DFT results

Crystal & Symmetry & Functional & Result \\
\hline
CaGa & Cmcm & PBE & cell volume V (8 atoms) 206.4 Å³; volume per atom 25.80 Å³ \\
LuInGa2O6 & R3 & revPBE & cell volume V (hexagonal axes) 365.3 Å³; number of formula units Z 3; volume per atom 12.18 Å³ \\